Task: estimate the r2SCAN+D3(BJ) result for ZrTe$_{2}$S$_{6}$ (#12).
Answer: lattice constant a 12.06 Å, lattice constant b 3.748 Å, lattice constant c 10.60 Å, density 4.079 g/cm³, mean distance to the nearest neighbour 2.600 Å and β of the conventional cell 113.7 °